Simulation summary

Formula	Symmetry	System	Method	Remark	Theoretical band-gap energy [eV]
BiAsSe	C2/m	-	HSE	-	0.0
InBi	P42/mnm	in the InSb lattice	M06-2X	doubtful: the run may have ended in a false, metastable or unconverged electronic or spin state	1.0
VP	I41md	-	HSE	-	0.0
Na2LiBiBr6	R3	-	HSE	-	4.3
Ti4CoAl3	Cm	-	HISS	-	0.0
BaAu2SiTe3Se	P1	uniaxial strain ε = +0.8% along [100]	r2SCAN+SOC	-	1.0
Zn2SnGeSb4	I-4	-	HSE	-	0.5
Zr2Ta2Ru	I4/mmm	-	r²SCAN	-	0.0